Calculated properties

rhombohedral Ba1 Gd1 O2 (space group R3̄m) was studied in r2SCAN meta-GGA, where its energy above the ground-state hull equals 90 meV/atom, its atomization energy per atom equals 5.89 eV per atom, its N(E_F) equals 0.30 per eV per atom, its band-structure Sommerfeld coefficient γ_band equals 2.80 mJ/(mol K²) and its density equals 7.81 g/cm^3.